Simulation summary

Formula  Space group  System  Method  Highest principal refractive index at 450 nm
yttrium indium oxide  P63cm  gap: G0W0, wavelength: 450, height: 90  r2SCAN with the gap of G0W0 from r2SCAN, with independent particles  1.99